First-principles data

We ran r2SCAN+rVV10 on magnesium indium selenide (Fd-3m) and found that its single-crystal elastic constant C11 is 75.3 GPa, its single-crystal elastic constant C12 is 54.2 GPa and its single-crystal elastic constant C44 is 33.9 GPa.
We ran r2SCAN+rVV10 and r2SCAN on Ag2CdSiTe2Se2 (C2) and found that its single-crystal elastic constant C44 is 19.3 GPa, its single-crystal elastic constant C55 is 12.7 GPa, its single-crystal elastic constant C66 is 18.6 GPa, its single-crystal elastic constant C15 is -1.9 GPa, its single-crystal elastic constant C25 is 1.6 GPa and its single-crystal elastic constant C35 is 6.8 GPa.